According to DFT-PBEsol, Fe9Al2Zn [P-3m1] (remark: another spin order may be lower) has a net moment of 20.24 μB/formula unit.

According to DFT-r2SCAN, orthorhombic Cu₂ZnGeSe₂S₂ [#31] has a net moment of 0.00 μB/formula unit.